Computed values

- barium zinc oxide BaZn2O3 in Immm, iron dopant on a zinc site (Fe_Zn): r²SCAN with HSE06 band edges no. of unpaired electrons for defect charge +2 4, no. of unpaired electrons for defect charge +1 5, no. of unpaired electrons for defect charge 0 4
- barium sulfide BaS3 in P-42_1m: r²SCAN+rVV10 shear modulus of elasticity 26.3 GPa, E 65.3 GPa, Poisson's ratio (μ) 0.24, crystal density 3.95 g cm⁻³, bulk modulus 41.9 GPa, universal anisotropy 0.48; vs lab value: density = 3.94 g/cm³
- Zr4BN in Imma: r²SCAN phonon energy at 50% accumulation of the 77 K electrical resistivity 18 meV
- Ru2Ba5O9Cl2 in P6_3/mmc: r²SCAN phonon free energy at 50 K 47 meV per atom, phonon free energy at 100 K 44 meV per atom, phonon free energy at 200 K 27 meV per atom, phonon free energy at 298 K 2 meV per atom, phonon free energy at 600 K -117 meV per atom, phonon free energy at 1000 K -330 meV per atom
- intermetallic HfTi2Nb3 in P-1: r²SCAN average Bader charge of Hf 0.43 e, average Bader charge of Ti 0.69 e, average Bader charge of Nb -0.61 e
- Ti4MoSe4 in I4/m: r²SCAN resistivity–mean free path product along the worst axis 29.6 ×10⁻¹⁶ Ω m²
- cesium thallium iodide CsTlI2 in R3m: LDA cell volume per atom 45.4 A^3/atom
- K3B6O10Cl in R3m: r²SCAN stiffness coefficient c11 132 GPa, stiffness coefficient c12 27.4 GPa, stiffness coefficient c13 40.3 GPa, stiffness coefficient c33 60.6 GPa, stiffness coefficient c44 41.9 GPa, stiffness coefficient c14 18.4 GPa
- intermetallic BaSrCa2Au4 in R-3m: r²SCAN average Bader charge of Ba 1.25 e, average Bader charge of Sr 1.36 e, average Bader charge of Ca 1.36 e, average Bader charge of Au -1.33 e
- Ba2HfZrSe6 in Fm-3m: r²SCAN+rVV10 shifted to the HSE06 gap α at 589 nm (direct transitions only) 19 per μm, η_max of an ideal 0.5 μm thick solar cell (direct transitions only) 16.7 %
- intermetallic Y2PdPtGa4 in Amm2: r²SCAN average Bader volume per Y atom 15.2 Å3, average Bader volume per Pd atom 21.7 Å3, average Bader volume per Pt atom 24.7 Å3, average Bader volume per Ga atom 17.4 Å3
- Sn5Ge8Si in Cm, neutral germanium-site vacancy (V_Ge) (site 6 of 8), 42-atom cell: GGA-PBEsol mean outward relaxation of the nearest neighbours around the defect -0.530 Å, maximum host-atom displacement 0.900 Å
- MgSr2SbAs in Cmc2_1, conduction-band electrons: r²SCAN+SOC peak τ-scaled power factor σS²/τ at 300 K under the constraint abs(S) ≥ 100 μV K⁻¹ 4.2 ×10¹⁰ W/(m K² s), peak τ-scaled power factor σS²/τ at 600 K under the constraint abs(S) ≥ 100 μV K⁻¹ 15 ×10¹⁰ W/(m K² s)
- AlCaSiO4F in C2/c, p-type transport: HSE06+SOC largest ratio of power factor to scattering time at 300 K 8.6 ×10¹⁰ W/(m K² s), largest ratio of power factor to scattering time at 600 K 19 ×10¹⁰ W/(m K² s), largest ratio of power factor to scattering time at 900 K 23 ×10¹⁰ W/(m K² s)
- calcium bismuth titanium oxide CaBi2TiO6 in R3: r²SCAN maximum longitudinal piezoelectric stress coefficient 4.09 C m⁻², highest longitudinal piezoelectric charge constant d 152 pC/N, largest shear piezoelectric strain coefficient 303 pC/N, abs(d_h) 34.0 pC/N, largest longitudinal piezoelectric voltage constant 127 mV m/N, maximum k_t² 34.5 %
- L12 AgPt3 in Pm-3m, lutetium dopant on a silver site (Lu_Ag), 1 in 8: HSE (remark: doubtful: it includes the strain energy of another functional's geometry) substitution energy E_sub -4.52 eV
- mückeite (NiCuBiS3): r²SCAN r.m.s. amplitude of vibration of bismuth parallel to the a axis at 298 K 0.102 Å, rms vibrational amplitude of Bi in the b direction at 298 K 0.115 Å, u_rms of Bi along c at 298 K 0.113 Å, r.m.s. amplitude of vibration of copper parallel to the a axis at 298 K 0.123 Å, rms vibrational amplitude of Cu in the b direction at 298 K 0.119 Å, u_rms of Cu along c at 298 K 0.113 Å
- CaF2(111) (fluorite structure) with a Hf(0001) overlayer: r²SCAN+rVV10 interface spacing 2.16 Å
- Mo2S2SeTe, sheet, +0.8% biaxial strain in its plane: LDA conduction-band effective mass 0.54 m_0
- WS2/Mo0.25W0.75Te2 vdW heterojunction: r²SCAN+rVV10 with HSE06 band edges (remark: this method failed a lab check: barrier for holes) VBO (Mo0.25W0.75Te2 − WS2) 0.995 eV
- Mg2In2S5 in P-3m1: r²SCAN+rVV10 hull distance 41 meV per atom, atomization energy per atom 3.86 eV/atom, crystal density 3.64 g cm⁻³
- intermetallic HfRhPdCu in Pmmm: LDA density of states N(E) averaged over approximately E_F ± 0.2 eV 0.218 states/eV per atom, average Fermi velocity 3.442 10⁵ m/s
- copper platinum sulfide CuPt2S4 in P2/m, conduction-band electrons: HSE06+SOC largest ratio of power factor to scattering time at 300 K 13 ×10¹⁰ W/(m K² s), largest ratio of power factor to scattering time at 600 K 40 ×10¹⁰ W/(m K² s), largest ratio of power factor to scattering time at 900 K 67 ×10¹⁰ W/(m K² s)
- Ge4SeS3 in P-1, selenium-on-sulfur antisite (Se_S), site 2i at 0.19 0.21 0.66, in the growth that favours it most: r²SCAN+rVV10 with HSE06 band edges midgap formation energy 0.02 eV